r2SCAN predicts that orthorhombic Rb₂AlH₂F₃ (space group Cmmm) has a mean electron effective mass of 1.40 m_e.
r2SCAN gives tetragonal Pr₂Ti₂O₅S₂ (space group I4/mmm) a mean electron effective mass of 0.93 m_e.
r2SCAN gives hexagonal Ba₃Sc₂TeO₉ (space group P6₃mc) a mean electron effective mass of 1.10 m_e.
r²SCAN+rVV10 predicts that RbTlSiS3 (space group C2/m) has a mean electron effective mass of 1.10 m_e.
r²SCAN+rVV10 gives tetragonal Cs₅CuPoO₂ (space group P4/mmm) a mean electron effective mass of 0.57 m_e.
r²SCAN+rVV10 gives hexagonal rubidium copper telluride RbCuTe (space group P-6m2) a mean electron effective mass of 0.16 m_e.
r²SCAN+U+rVV10 predicts that triclinic thallium cadmium manganese bromide TlCd₂MnBr₈ (space group P-1) has a mean electron effective mass of 3.30 m_e.
rMGGAC predicts that rhombohedral PbMgC₂O₆ (space group R-3) (remark: doubtful) has a mean electron effective mass of 1.41 m_e.
r2SCAN predicts that Fr2Li2GeO4 (space group P-1) has a mean electron effective mass of 0.35 m_e.
r²SCAN+rVV10 gives monoclinic lithium protactinium bromide LiPaBr₄ (space group C2/m) a mean electron effective mass of 1.70 m_e.
LDA predicts that orthorhombic rubidium gold germanide Rb₃AuGe₄ (space group Pmmn) has a mean electron effective mass of 0.70 m_e.
LDA gives Ga2SiS (space group I-42d) (remark: doubtful) a mean electron effective mass of 0.43 m_e.
r²SCAN+rVV10 predicts that monoclinic ordered MgTe₀.₅Se₀.₅ (space group Cm) has a mean electron effective mass of 0.22 m_e.
r2SCAN gives cubic cesium manganese iodide (CsMnI₃) (space group Pm-3m) a mean electron effective mass of 0.25 m_e.
MVS predicts that orthorhombic cadmium diphosphide (CdP₂) (space group Pna2₁) has a mean electron effective mass of 0.51 m_e.
rev-vdW-DF2 predicts that triclinic C₅H₁₃N₃O₃ (space group P-1) (biaxially strained by +2% in the (001) plane) (remark: doubtful) has a mean electron effective mass of 6.45 m_e.